- NaCu(IO₃)₃ [P1̄]: r2SCAN net moment per formula unit 0.00 μB
- TaNbSn [P4/nmm]: r2SCAN net moment per formula unit 0.00 μB
- NaMn₄N₄ [I4/m]: r2SCAN net moment per formula unit 0.00 μB
- Ge3As6S [P4/mmm]: r²SCAN+rVV10 net moment per formula unit 0.00 μB
- Cu₂Au₄O₃ [P3̄m1]: r2SCAN (remark: the magnetic order is undecided) net moment per formula unit 0.81 μB
- FeIn(BO3)2 [R-3]: r2SCAN net moment per formula unit 0.00 μB
- Zn₂GaO₂N [P6₃mc]: r2SCAN net moment per formula unit 0.00 μB
- Hf2Mn3Ge [P63/mmc]: PBEsol+SOC (remark: other calculations of this phase find no net moment) net moment per formula unit 1.07 μB
- Sc₄TaC₄ [R3̄m]: r2SCAN net moment per formula unit 0.00 μB
- ScHfO₃(OH) [P2₁/c]: r2SCAN net moment per formula unit 0.00 μB
- IrBe₃ [I4/mmm]: r2SCAN net moment per formula unit 0.00 μB
- Na₃Mn₂AsO₆ [C2/m]: HSE06 net moment per formula unit 0.00 μB
- ZnPaF₆ [Fm3̄m]: r2SCAN net moment per formula unit 1.00 μB
- BaB₂Se₄ [I4/m]: r²SCAN+rVV10 net moment per formula unit 0.00 μB
- LaCe2Y3S6 [C2/m]: r2SCAN net moment per formula unit 0.00 μB
- BeWO₄ [F4̄3m]: r2SCAN net moment per formula unit 0.00 μB